Simulation summary

Compound	Symmetry	Method	Remark	Result
La2InO2	I4/mmm	r2SCAN	-	magnetic moment 0.00 μB/formula unit
Zn(SeCN)2	Fdd2	r2SCAN	-	total spin moment 0.00 μB/formula unit
CoCrFePb	F-43m, No. 216	LDA	another spin order may be lower	total spin moment 3.06 μB/formula unit
barium nickel vanadate	R-3, No. 148	PBEsol	-	total magnetic moment 0.00 μB/formula unit